First-principles data

| formula | symmetry | case | theory | volumetric change [%] |
|---|---|---|---|---|
| Sc₂PBi | P6₃/mmc | 1.5 GPa | r²SCAN | -1.819 |
| WIn₂OF₅ | I4mm | 3 GPa | r²SCAN | -12.06 |
| In₂GaAlP₄ | P3m1 | 4 GPa | HSE | -4.578 |
| B₂PAs | P-4m2 | 4 GPa | r²SCAN | -2.429 |